Formula, Space group, Theory, Result
D03 triiron aluminide, -, DFT-PBEsol, volume of the conventional unit cell (Z = 4) 183.8 Å³
PtCuAsS2, Cmc21, DFT-r2SCAN, volume of the conventional unit cell 350.0 Å³; number of formula units Z 4; volume per atom 17.50 Å³
Al3InN4, R3m, DFT-r2SCAN, volume of the conventional unit cell (hexagonal axes) 279.3 Å³; number of formula units Z 3; volume per atom 11.64 Å³
AlNaH2, Pm, DFT-r2SCAN, volume of the conventional unit cell (8 atoms) 124.2 Å³
AgY5Se8, I-4, DFT-PBEsol, volume of the conventional unit cell 629.0 Å³; number of formula units Z 2; volume per atom 22.46 Å³
HgCaMg2O4, R3m, PBE+D3(BJ), volume of the conventional unit cell (hexagonal axes) 280.7 Å³; number of atoms in the cell 24; volume per atom 11.70 Å³
K4H3Br, Pmmm, DFT-PBEsol, volume of the conventional unit cell (8 atoms) 212.0 Å³
SrCaSn2O6, Imm2, MACE-MPA-0 (machine-learned potential), volume of the conventional unit cell 267.4 Å³; number of formula units Z 2
Sn4AgAu, R-3m, PET-OMat-S (machine-learned potential), volume of the conventional unit cell (hexagonal axes) 469.5 Å³; number of atoms in the cell 18
PtTiSi, F-43m, DFT-r2SCAN, volume of the conventional unit cell (Z = 4) 202.3 Å³; volume per atom 16.86 Å³
NiCoAs2, P-3m1, DFT-r2SCAN, volume of the conventional unit cell 55.04 Å³; number of atoms in the cell 4; volume per atom 13.76 Å³
HF4N, Cmc21, DFT-r2SCAN, volume of the conventional unit cell 308.4 Å³; number of atoms in the cell 24